{"formula": "Zr2IrGa2", "sg": "P4/mnc, tetragonal", "xc": "r²SCAN", "bulk modulus [GPa]": 146}